DFT-HSE06 run on amorphous SiO2, substitutional Mo impurity at the Si site (remark: this method failed its lab check; a learned potential made the glass; HSE06 spreads holes too much in silica) finished: site-to-site standard deviation of the ε(+2/+1) transition level relative to the valence band maximum = 0.33 eV, site-to-site standard deviation of the ε(+1/0) transition level relative to the valence band maximum = 0.10 eV, site-to-site standard deviation of the ε(0/-1) transition level relative to the valence band maximum = 0.17 eV
DFT-HSE06 run on amorphous LaAlO3, As on O's site (remark: this method failed its lab check; a learned potential made the glass) finished: site-to-site standard deviation of the ε(+1/0) transition level relative to the valence band maximum = 0.27 eV, site-to-site standard deviation of the ε(0/-1) transition level relative to the valence band maximum = 0.25 eV, site-to-site standard deviation of the ε(+1/-1) transition level relative to the valence band maximum = 0.23 eV